Br2 Co1 Cr1 Te2 (#2)
functional: rVV10
remark: another spin order may be lower
magnetic moment: 3.0 μB/formula unit

Ga4 P3 Sb1 (#38)
functional: r²SCAN+rVV10
magnetic moment: 0.00 μB/formula unit

WMoNi2Ir2 (Pmma)
functional: r²SCAN
magnetic moment: 0.00 μB/formula unit

Fe1 Ge1 Rh1 (#189)
functional: PBEsol
magnetic moment: 2.87 μB/formula unit

Ba2 Rh1 Se6 Ta1 (#164)
functional: r²SCAN+rVV10
magnetic moment: 0.00 μB/formula unit

Ba2 K2 O1 Te2 (#139)
functional: HSE06
magnetic moment: 0.00 μB/formula unit

HfCoNiSi2 (I-4m2)
functional: LDA
magnetic moment: 0.00 μB/formula unit

europium(II) iodide (EuI2) (#62)
functional: MGGAC
magnetic moment: 7.00 μB/formula unit

RhNbI7 (C2/m)
functional: r²SCAN+rVV10
magnetic moment: 0.00 μB/formula unit

Nb1 O4 Ru1 (#65)
functional: r²SCAN
magnetic moment: 1.24 μB/formula unit

Co1 Fe1 Sn2 (#191)
functional: PBEsol
remark: another spin order may be lower
magnetic moment: 1.75 μB/formula unit

Cd1 Co1 Ni2 (#123)
functional: PBEsol
remark: another spin order may be lower
magnetic moment: 2.64 μB/formula unit

AlSi12C12NH (P-3m1)
functional: r²SCAN+rVV10
magnetic moment: 0.00 μB/formula unit

As3 B3 Se1 Zn1 (#160)
functional: r²SCAN
magnetic moment: 0.00 μB/formula unit

D8m pentavanadium trisilicide
functional: r²SCAN
magnetic moment: 0.00 μB/formula unit

Mo1 N2 Zn1 (#160)
functional: r²SCAN
magnetic moment: 0.00 μB/formula unit